{"formula": "FeNi2S4", "sg": "Fd-3m", "xc": "r²SCAN", "ε2^inter(0.5 eV)": 25, "ε2^inter(0.75 eV)": 12, "ε2^inter(1 eV)": 14, "ε2^inter(1.25 eV)": 7.8, "ε2^inter(1.5 eV)": 16, "ε2^inter(2 eV)": 18}
{"formula": "CaPd2AsP", "sg": "I4/mmm", "xc": "r²SCAN", "ε2^inter(3 eV)": 7.5, "ε2^inter(5 eV)": 7.6}
{"formula": "Pt2PdAs", "sg": "Cmcm", "xc": "r²SCAN", "ε2^inter(0.5 eV)": 21, "ε2^inter(0.75 eV)": 32, "ε2^inter(1 eV)": 34, "ε2^inter(1.25 eV)": 32, "ε2^inter(1.5 eV)": 28, "ε2^inter(2 eV)": 22}
{"formula": "Ta2Te3", "sg": "C2/m", "xc": "r²SCAN+rVV10", "ε2^inter(3 eV)": 8.7, "ε2^inter(5 eV)": 11}
{"formula": "Be5Pd", "sg": "F-43m", "xc": "r²SCAN", "ε2^inter(0.5 eV)": 10, "ε2^inter(0.75 eV)": 12, "ε2^inter(1 eV)": 15, "ε2^inter(1.25 eV)": 25, "ε2^inter(1.5 eV)": 25, "ε2^inter(2 eV)": 24}
{"formula": "Zn2Au2CuZr", "sg": "P-3m1", "xc": "r²SCAN", "ε2^inter(3 eV)": 12, "ε2^inter(5 eV)": 8.8}
{"formula": "AlZr2Se", "sg": "Cmcm", "xc": "r²SCAN", "ε2^inter(3 eV)": 10, "ε2^inter(5 eV)": 8.8}
{"formula": "InPd4Mg2Sb", "sg": "R-3m", "xc": "r²SCAN", "ε2^inter(3 eV)": 11, "ε2^inter(5 eV)": 5.9}
{"formula": "Ca2GaSi", "sg": "Amm2", "xc": "r²SCAN", "ε2^inter(3 eV)": 13, "ε2^inter(5 eV)": 6.3}
{"formula": "Ga3ZnY2", "sg": "Pmm2", "xc": "r²SCAN", "ε2^inter(3 eV)": 13, "ε2^inter(5 eV)": 9.4}
{"formula": "La2Cu2Au", "sg": "C2/m", "xc": "r²SCAN", "ε2^inter(3 eV)": 9.2, "ε2^inter(5 eV)": 4.8}
{"formula": "Ga2Pd4MgSc", "sg": "P4/mmm", "xc": "r²SCAN", "ε2^inter(3 eV)": 11, "ε2^inter(5 eV)": 7.2}